Simulation summary

* tetragonal Pb₂TiSnO₆ (space group #107): SevenNet-0 (machine-learned potential) volume of the conventional unit cell (Z = 2) 269.0 Å³